BaSr5Se3Te3 (space group Cm) by DFT-r2SCAN → average distance from Ba to its 6 nearest neighbors 3.348 Å, average distance from Sr to its 6 nearest neighbors 3.265 Å